First-principles data

trigonal Cs6OSe2 in P-3m1 was studied in DFT (PBEsol), where its unit cell volume equals 330.1 Å³ and its number of formula units Z equals 1.

Within DFT (r2SCAN), rhombohedral CuHf2N3 in R-3m is found to have a unit cell volume (hexagonal axes, Z = 3) of 231.8 Å³.

trigonal SrH2CdO2Cl2 in P3m1 was studied in TPSS, where its unit cell volume (Z = 1) equals 136.8 Å³.

Within DFT (r2SCAN), La2Th in I4/mmm is found to have a unit cell volume of 211.9 Å³ and a number of formula units Z of 2.

Within DFT (PBEsol), hexagonal MnCoSn2 in P6/mmm is found to have a unit cell volume (Z = 3) of 205.6 Å³ and a volume per atom of 17.14 Å³.

elpasolite Rb2NaYF6 in Fm-3m was studied in revPBE, where its unit cell volume equals 774.7 Å³, its number of atoms in the cell equals 40 and its volume per atom equals 19.37 Å³.

triclinic C4H5N3Se5 in P-1 was studied in HSE06+D3(BJ), where its unit cell volume (34 atoms) equals 528.5 Å³.

PtSTe in F-43m was studied in PET-MAD-S 1.6 (machine-learned potential), where its unit cell volume (48 atoms) equals 1202 Å³.

monoclinic Rb5AgC2O6F2 in Pm was studied in DFT (PBEsol), where its unit cell volume (Z = 1) equals 290.8 Å³.

Within r2SCAN+U, orthorhombic Fe2O3 in Cmc21 is found to have a unit cell volume of 318.2 Å³ and a number of atoms in the cell of 20.

hexagonal ScNiSn in P-62m was studied in r2SCAN+rVV10, where its unit cell volume (9 atoms) equals 156.4 Å³ and its volume per atom equals 17.38 Å³.

Within DFT-LDA, cubic MgAg2La in Fm-3m is found to have a unit cell volume of 351.2 Å³ and a number of formula units Z of 4.